Pt$_{3}$Sb in P6$_{3}$/mmc
functional: r²SCAN+D3(BJ)+SOC
cell volume V (8 atoms): 132.0 Å³

Sc$_{3}$Pd$_{4}$Ga in P4/mmm
functional: r²SCAN
cell volume V (Z = 1): 135.4 Å³
volume per atom: 16.93 Å³